First-principles data

crystal	space group	case	observed	method	remark	result
La5Y2In4	P2/m	-	-	r²SCAN	-	La 5d partial density of states at the Fermi level per eV per La atom 0.96; La 4f partial density of states at the Fermi level per eV per La atom 0.11; Y 4d partial density of states at the Fermi level per eV per Y atom 0.93; In 5s partial density of states at the Fermi level per eV per In atom 0.028; In 5p partial density of states at the Fermi level per eV per In atom 0.29
HfNb4C3NH	Cm	(103) surface	-	PBEsol	-	specific surface energy 1.94 J/m^2
monoclinic Ni2CoGa	#12	-	-	r²SCAN	-	ρλ along the worst axis 12.7 ×10⁻¹⁶ Ω m²; transport spin polarization 72 %
monoclinic Ge2Sb4SeTe7	#6	neutral Se_Sb defect (site 1 of 4), 28-atom supercell, referenced to the pure elements	-	PET-OMAD-S (machine-learned potential)	doubtful: it includes the strain energy of another functional's geometry	E_f 0.92 eV
monoclinic HfZr2Se3Te2S	#8	-	-	rev-vdW-DF2	-	ΔHf -1.24 eV/atom
Gd2Co3Si5	Ibam	-	-	r²SCAN	-	ΔHf -0.68 eV/atom
orthorhombic Sr4BiSbN	#63	-	-	r²SCAN+rVV10	-	ρλ along the worst axis 64.1 ×10⁻¹⁶ Ω m²; transport spin polarization -7 %
monoclinic Au8GaSb2	#12	-	-	r²SCAN	-	D(EF) 0.36 per eV per atom
AuAg6Zn2	-	(110) film, slab thickness of about 11 Å, indexed in the ordered cell, Ag atoms nearest the surface replaced with Cu	-	LDA	doubtful: the cells may differ in a second way, such as a distortion that only some of them made, so their differences needn't come from the stated change	E_vac − EF 4.86 eV
monoclinic C6H4BrCu2N5	#9	-	-	r²SCAN+rVV10 shifted to the HSE06 gap	-	calculated absorption edge offset above Eg 0.16 eV; direct absorption onset at α = 10 μm⁻¹ 2.76 eV; 589 nm absorption coefficient due to k-conserving transitions 0.00 per μm; ideal solar cell efficiency for a 0.5 μm thick absorber with direct absorption only 10.4 %
BaSrMgBi2	Cmc21	-	-	r²SCAN+rVV10	-	upper limit of the phonon spectrum 249 1/cm; maximum ωLO(Γ) 239 1/cm; phonon band center 104 1/cm; TD derived from the average phonon frequency 199 K; width of the largest phonon bandgap 21 1/cm; ZPVE 19.3 meV per atom
LaAu4Ga2Al	R-3m	-	-	r²SCAN	-	calculated energy gap 0.00 eV
CaAg3Ga2	Cmmm	-	-	PET-OMAD-S (machine-learned potential)	-	lowest optical-branch frequency at the BZ center (negative for an imaginary mode) 49.30 1/cm
spherocobaltite (CoCO3)	-	-	formation enthalpy -713 kJ/mol, or -1.478 eV/atom (298 K)	MS2	-	ΔHf -1.28 eV/atom
C2H7N3O3	Pna21	-	-	r²SCAN+rVV10 shifted to the HSE06 gap	-	direct absorption onset at α = 1 μm⁻¹ 4.36 eV; calculated absorption edge offset above Eg 0.41 eV; direct absorption onset at α = 10 μm⁻¹ 4.37 eV; 589 nm absorption coefficient due to k-conserving transitions 0.00 per μm; ideal solar cell efficiency for a 0.5 μm thick absorber with direct absorption only 0.0 %
monoclinic MgNi4Sn5	#12	-	-	r²SCAN	-	mean Bader atomic volume of magnesium 6.0 Å^3; mean Bader atomic volume of nickel 15.5 Å^3; mean Bader atomic volume of tin 22.0 Å^3
double perovskite LiLa2NbO6	-	-	-	HSE06	-	ΔHf -3.16 eV/atom
amorphous Al52B20Si16Zr12 oxide	-	-	-	r²SCAN	a learned potential made the glass	total dielectric constant (electronic + ionic) 7.969
Sc2Mg3Zr2	Cmmm	-	-	r²SCAN	-	ωp 3.08 eV; rms electron group velocity at EF 3.44 ×10⁵ m/s; λ × ρ0 20.8 ×10⁻¹⁶ Ω m²; min. plasma freq. 2.27 eV; maximum Drude plasma frequency 3.60 eV; resistivity–mean free path product along the best axis 16.3 ×10⁻¹⁶ Ω m²
monoclinic ErScO2Te	#11	-	-	r²SCAN	-	mean atomic volume 18.3 Å^3/atom
orthorhombic Ta6Te3S	#38	-	-	SevenNet-0 (machine-learned potential)	doubtful: it includes the strain energy of another functional's geometry	ΔHf -0.41 eV/atom
orthorhombic CsGd2F7	#65	-	-	r²SCAN	-	Néel temperature 0.85 K; mean-field transition temperature TMF 1.5 K; Weiss temperature -0.96 K; magnon band width 0.13 meV; maximum magnon velocity 0.045 km s⁻¹; lowest magnon velocity 0.02 km s⁻¹
orthorhombic BaLaAuS3	#63	-	-	r²SCAN+rVV10	-	upper limit of the phonon spectrum 281 1/cm; maximum ωLO(Γ) 280 1/cm
triclinic C6H11AlCl2O	#2	-	-	r²SCAN+rVV10	-	hole eff. mass (16° from [101]) 3.3 m_e; hole eff. mass (26° from [110]) 3.4 m_e
tetragonal CeThO4	#141	-	-	r²SCAN	-	shear modulus 83 GPa; E-modulus 218 GPa
tetragonal Mg12PtIn3	#123	-	-	r²SCAN	-	mean Bader charge on magnesium atoms 1.22 e; mean Bader charge on platinum atoms -5.11 e; mean Bader charge on indium atoms -3.17 e
LaCoAg	C2/m	-	-	r²SCAN	-	D(EF) 0.55 per eV per atom
cubic Cs2AgIrCl6	#225	-	-	r²SCAN+rVV10	-	calculated energy gap 1.05 eV
rhombohedral Ge3As2Se6	#166	-	-	r²SCAN+rVV10	-	me* 0.23 m_e
MgCd2STe2	Cm	(010) surface, 8.8 Å film	-	r²SCAN+D3(BJ)-ATM	-	surface electron affinity (EA) 3.58 eV
rhombohedral Cu6Hg3As4S12	#146	Ge_As defect, 3a (0, 0, 0.31), allowed μi giving the lowest defect ΔHf	-	r²SCAN with HSE06 band edges	-	formation energy in the 0 charge state with the Fermi level at the valence band maximum 1.05 eV; formation energy in the -1 charge state with the Fermi level at the valence band maximum 1.09 eV
tetragonal TiB	#141	-	-	PBEsol+DMFT	-	largest long-lived d-shell local moment in the paramagnetic state 0.120 μ_B; instantaneous d-shell moment (maximum over sites) 1.577 μ_B; m*/m_band 1.148